MnHf2N4 [Pnnm] by r²SCAN (remark: the magnetic order is undecided) -> magnetization M 0.43 μ_B/atom
perovskite KUO3 by r2SCAN+U -> magnetization M 0.00 μ_B/atom
NaIrCdH6 [F-43m] by r²SCAN -> magnetization M 0.00 μ_B/atom
VRh4CuGa2 [P4/mmm] by r²SCAN -> magnetization M 0.09 μ_B/atom
Ag2ZnMnO4 [P2/m] by r2SCAN+U -> magnetization M 0.00 μ_B/atom
HfTi2Sn [P4/mmm] by r²SCAN -> magnetization M 0.00 μ_B/atom
Cr2Co3Sn2 [R3m] by BEEF-vdW -> magnetization M 0.72 μ_B/atom
pyrochlore Gd2Ge2O7 by r²SCAN -> magnetization M 0.00 μ_B/atom
ZrNiPtZn [F-43m] by r²SCAN -> magnetization M 0.00 μ_B/atom
In2VO5 [Pna21] by r2SCAN+U -> magnetization M 0.12 μ_B/atom
NbSn [P213] by r²SCAN -> magnetization M 0.00 μ_B/atom
AgCoPuCl6 [P-31c] by r2SCAN+U -> magnetization M 0.00 μ_B/atom